Q: What does MACE-MPA-0 (machine-learned potential) give for tetragonal scheelite BiVO$_{4}$?
A: The cell volume V is 315.3 Å³ and the number of atoms in the cell is 24.

Q: What does r2SCAN give for the Ce-Ni-Bi compound CeNiBi (space group No. 216)?
A: The conventional cell volume (Z = 4) is 290.6 Å³ and the volume per atom is 24.22 Å³.

Task: estimate the LDA result for NbAs (niobium arsenide) (space group No. 109).
Answer: volume of the unit cell 134.7 Å³, number of formula units Z 4 and volume per atom 16.84 Å³

Q: What does HSE06 give for Hf$_{2}$Zr$_{4}$GaSb$_{2}$ (hafnium zirconium gallium antimonide) (space group No. 38)?
A: The conventional cell volume is 388.1 Å³ and the number of atoms in the cell is 18.

Q: What does r2SCAN give for Al$_{2}$MoC$_{2}$ (aluminum molybdenum carbide) (space group No. 187)?
A: The cell volume is 117.5 Å³ and the number of formula units Z is 2.

Q: What does r2SCAN give for Pb2RuTaO6 (space group P4/mmm)?
A: The volume of the conventional unit cell is 129.7 Å³ and the number of atoms in the cell is 10.

Q: What does r2SCAN give for Ac$_{2}$Ge$_{2}$O$_{7}$ (space group No. 36)?
A: The conventional cell volume is 579.5 Å³ and the number of atoms in the cell is 44.

Q: What does vdW-DF-cx give for the Hg-Ag compound Hg$_{2}$Ag$_{3}$ (space group No. 12)?
A: The cell volume V is 177.3 Å³, the number of atoms in the cell is 10 and the volume per atom is 17.73 Å³.

Q: What does PET-OMat-S (machine-learned potential) give for cubic spinel ZnIn$_{2}$O$_{4}$?
A: The unit cell volume (Z = 8) is 741.8 Å³.

Q: What does r2SCAN give for Ba2CeO4 (space group Pbam)?
A: The cell volume V (14 atoms) is 259.7 Å³ and the volume per atom is 18.55 Å³.

Task: estimate the r2SCAN+rVV10 result for B2 RbBr.
Answer: volume of the conventional unit cell 67.72 Å³ and number of formula units Z 1

Q: What does r2SCAN give for the Tb-Ni-Al compound TbNiAl (space group No. 189)?
A: The volume of the unit cell is 162.2 Å³ and the number of formula units Z is 3.

Task: estimate the PBE+D3(BJ) result for WSnS$_{4}$ (tungsten tin sulfide) (space group No. 164).
Answer: unit cell volume 234.1 Å³ and number of atoms in the cell 12

Task: estimate the SevenNet-l3i5 (machine-learned potential) result for CaFe$_{2}$PAs (space group No. 107).
Answer: unit cell volume 158.0 Å³ and number of formula units Z 2

Q: What does SevenNet-l3i5 (machine-learned potential) give for Ba$_{3}$W$_{2}$O$_{8}$ (barium tungsten oxide) (space group No. 166)?
A: The unit cell volume (hexagonal axes, 39 atoms) is 694.2 Å³ and the volume per atom is 17.80 Å³.

Q: What does r2SCAN give for hexagonal Al9Co2Na (space group P6/mmm)?
A: The conventional cell volume (Z = 1) is 204.1 Å³.

Task: estimate the PBE+D3(BJ) result for AgO$_{2}$ (silver oxide) (space group No. 63).
Answer: cell volume (12 atoms) 144.3 Å³

Q: What does PBE+D3(BJ) give for Sb$_{2}$SeTe$_{2}$ (space group No. 160)?
A: The conventional cell volume (hexagonal axes, 15 atoms) is 442.9 Å³.

Q: What does PBEsol give for InAlPBi (space group No. 17)?
A: The cell volume is 225.4 Å³ and the number of atoms in the cell is 8.

Q: What does SevenNet-l3i5 (machine-learned potential) give for Rb$_{2}$N$_{2}$O$_{3}$Se$_{3}$ (space group No. 6)?
A: The cell volume V (Z = 1) is 282.5 Å³.

Q: What does r2SCAN give for Y$_{4}$SnTe$_{4}$ (yttrium tin telluride) (space group No. 12)?
A: The volume of the conventional unit cell (Z = 2) is 597.1 Å³.

Q: What does HSE12 give for V3W5 (space group Im-3m)?
A: The cell volume V (16 atoms) is 234.7 Å³ and the volume per atom is 14.67 Å³.

Task: estimate the HSE06 result for Sr$_{2}$Co$_{2}$O$_{5}$ (strontium cobalt oxide) (space group No. 65).
Answer: cell volume 226.4 Å³, number of formula units Z 2 and volume per atom 12.58 Å³

Q: What does PET-OMat-S (machine-learned potential) give for ZnIn4P4S (space group R3m)?
A: The unit cell volume (hexagonal axes, Z = 3) is 761.7 Å³.

Q: What does PET-OMat-S (machine-learned potential) give for Zr2Ta2NbCo (space group C2/m)?
A: The unit-cell volume (12 atoms) is 225.3 Å³.

Task: estimate the PBE result for B$_{6}$NP$_{3}$Sb$_{2}$ (space group No. 156).
Answer: unit-cell volume (Z = 1) 156.5 Å³

Q: What does r2SCAN give for the V-Ga-Al compound V$_{2}$GaAl$_{2}$ (space group No. 15)?
A: The unit cell volume is 294.0 Å³ and the number of formula units Z is 4.

Q: What does HSE06 give for CsK$_{2}$Cu$_{3}$As$_{2}$ (cesium potassium copper arsenide) (space group No. 166)?
A: The volume of the unit cell (hexagonal axes, 24 atoms) is 641.9 Å³ and the volume per atom is 26.75 Å³.

Q: What does PET-OMAD-S (machine-learned potential) give for ordered In$_{0.6}$Ga$_{0.4}$Sb$_{0.6}$As$_{0.4}$ (space group No. 44)?
A: The unit cell volume (20 atoms) is 591.5 Å³ and the volume per atom is 29.57 Å³.

Task: estimate the PET-OMat-S (machine-learned potential) result for Ga3P2Sb (space group Imm2).
Answer: unit cell volume 282.9 Å³ and number of atoms in the cell 12

Q: What does r2SCAN+U give for Mg$_{3}$CoO$_{4}$ (magnesium cobalt oxide) (space group No. 217)?
A: The cell volume V (Z = 8) is 601.0 Å³.

Q: What does SG4 give for NaRhS$_{2}$ (sodium rhodium sulfide) (space group No. 164)?
A: The volume of the conventional unit cell (4 atoms) is 69.84 Å³.